Calculations on HfZr2Ni4Bi2Sb2 in I-42m with DFT-r2SCAN yield a phonon free energy at 50 K of 29 meV per atom, a phonon free energy at 100 K of 25 meV per atom, a phonon free energy at 200 K of 6 meV per atom, a phonon free energy at 298 K of -25 meV per atom, a phonon free energy at 600 K of -161 meV per atom and a phonon free energy at 1000 K of -402 meV per atom. Calculations on SrHfWO6 in P-31c with DFT-r2SCAN yield a phonon free energy at 50 K of 65 meV per atom, a phonon free energy at 100 K of 63 meV per atom, a phonon free energy at 200 K of 51 meV per atom, a phonon free energy at 298 K of 32 meV per atom, a phonon free energy at 600 K of -62 meV per atom and a phonon free energy at 1000 K of -242 meV per atom. Calculations on BiMnSe₃ in P2₁/m with r2SCAN+rVV10 yield a phonon free energy at 50 K of 20 meV per atom, a phonon free energy at 100 K of 13 meV per atom, a phonon free energy at 200 K of -15 meV per atom, a phonon free energy at 298 K of -54 meV per atom, a phonon free energy at 600 K of -219 meV per atom and a phonon free energy at 1000 K of -498 meV per atom. With r2SCAN+U, we obtain for CaMg₂VF₈ in Cmmm a phonon free energy at 50 K of 54 meV per atom, a phonon free energy at 100 K of 53 meV per atom, a phonon free energy at 200 K of 43 meV per atom, a phonon free energy at 298 K of 24 meV per atom, a phonon free energy at 600 K of -70 meV per atom and a phonon free energy at 1000 K of -253 meV per atom. Calculations on Co3MnO8 in R-3m with r2SCAN+U+rVV10 yield a phonon free energy at 50 K of 84 meV per atom, a phonon free energy at 100 K of 83 meV per atom, a phonon free energy at 200 K of 78 meV per atom, a phonon free energy at 298 K of 67 meV per atom, a phonon free energy at 600 K of 3 meV per atom and a phonon free energy at 1000 K of -136 meV per atom. With DFT-r2SCAN, we obtain for zeolite Li-ABW (LiAlSiO₄·H₂O) a phonon free energy at 50 K of 136 meV per atom, a phonon free energy at 100 K of 135 meV per atom, a phonon free energy at 200 K of 129 meV per atom, a phonon free energy at 298 K of 117 meV per atom, a phonon free energy at 600 K of 54 meV per atom and a phonon free energy at 1000 K of -77 meV per atom. With DFT-r2SCAN, we obtain for Nb₄Co₄Si₇ in I4/mmm a phonon free energy at 50 K of 50 meV per atom, a phonon free energy at 100 K of 49 meV per atom, a phonon free energy at 200 K of 39 meV per atom, a phonon free energy at 298 K of 20 meV per atom, a phonon free energy at 600 K of -77 meV per atom and a phonon free energy at 1000 K of -263 meV per atom. Calculations on ZrRuIrGa in F-43m with DFT-r2SCAN yield a phonon free energy at 50 K of 31 meV per atom, a phonon free energy at 100 K of 28 meV per atom, a phonon free energy at 200 K of 11 meV per atom, a phonon free energy at 298 K of -17 meV per atom, a phonon free energy at 600 K of -147 meV per atom and a phonon free energy at 1000 K of -378 meV per atom. With DFT-r2SCAN, we obtain for magnesium sulfide in R3m a phonon free energy at 50 K of 46 meV per atom, a phonon free energy at 100 K of 44 meV per atom, a phonon free energy at 200 K of 32 meV per atom, a phonon free energy at 298 K of 10 meV per atom, a phonon free energy at 600 K of -96 meV per atom and a phonon free energy at 1000 K of -295 meV per atom. Calculations on Fe₆GeSi in P4/mmm with DFT-r2SCAN yield a phonon free energy at 50 K of 40 meV per atom, a phonon free energy at 100 K of 38 meV per atom, a phonon free energy at 200 K of 26 meV per atom, a phonon free energy at 298 K of 3 meV per atom, a phonon free energy at 600 K of -108 meV per atom and a phonon free energy at 1000 K of -315 meV per atom. With DFT-r2SCAN, we obtain for Mg₂ZnBN₃ in P6₃/mmc a phonon free energy at 50 K of 86 meV per atom, a phonon free energy at 100 K of 85 meV per atom, a phonon free energy at 200 K of 78 meV per atom, a phonon free energy at 298 K of 65 meV per atom, a phonon free energy at 600 K of -9 meV per atom and a phonon free energy at 1000 K of -159 meV per atom. With DFT-r2SCAN, we obtain for Zr₆C₃N₂ in C2/m a phonon free energy at 50 K of 64 meV per atom, a phonon free energy at 100 K of 63 meV per atom, a phonon free energy at 200 K of 55 meV per atom, a phonon free energy at 298 K of 40 meV per atom, a phonon free energy at 600 K of -44 meV per atom and a phonon free energy at 1000 K of -211 meV per atom. With DFT-r2SCAN, we obtain for CuZnF₆ in R-3 a phonon free energy at 50 K of 51 meV per atom, a phonon free energy at 100 K of 49 meV per atom, a phonon free energy at 200 K of 38 meV per atom, a phonon free energy at 298 K of 18 meV per atom, a phonon free energy at 600 K of -83 meV per atom and a phonon free energy at 1000 K of -274 meV per atom. With DFT-r2SCAN, we obtain for spodiosite-type Ca₂(AsO₄)Cl a phonon free energy at 50 K of 62 meV per atom, a phonon free energy at 100 K of 60 meV per atom, a phonon free energy at 200 K of 49 meV per atom, a phonon free energy at 298 K of 29 meV per atom, a phonon free energy at 600 K of -67 meV per atom and a phonon free energy at 1000 K of -250 meV per atom. With DFT-r2SCAN, we obtain for Nd₂As₄O₉ in P-1 a phonon free energy at 50 K of 61 meV per atom, a phonon free energy at 100 K of 59 meV per atom, a phonon free energy at 200 K of 47 meV per atom, a phonon free energy at 298 K of 26 meV per atom, a phonon free energy at 600 K of -72 meV per atom and a phonon free energy at 1000 K of -259 meV per atom. Calculations on PtSeS in P2₁/m with r2SCAN+rVV10 yield a phonon free energy at 50 K of 38 meV per atom, a phonon free energy at 100 K of 35 meV per atom, a phonon free energy at 200 K of 20 meV per atom, a phonon free energy at 298 K of -6 meV per atom, a phonon free energy at 600 K of -125 meV per atom and a phonon free energy at 1000 K of -343 meV per atom.